First-principles data

1. Ge–Si0.71875Ge0.21875Sn0.0625 heterointerface, strained to Si0.125Ge0.875 (001): HSE06 with spin–orbit coupling conduction band offset ΔEc (positive if lower in Ge) -0.426 eV, valence band offset ΔEv (positive if lower in Si0.71875Ge0.21875Sn0.0625) 0.438 eV, theoretical Eg(Ge) 0.707 eV, theoretical Eg(Si0.71875Ge0.21875Sn0.0625) 0.719 eV
2. In0.875Al0.0625Ga0.0625P/GaAs0.5Sb0.5 on InP(001): HSE06 with spin–orbit coupling conduction band offset ΔEc (positive if lower in In0.875Al0.0625Ga0.0625P) 0.083 eV, valence band offset ΔEv (positive if lower in GaAs0.5Sb0.5) -0.798 eV, theoretical Eg(In0.875Al0.0625Ga0.0625P) 1.456 eV, theoretical Eg(GaAs0.5Sb0.5) 0.741 eV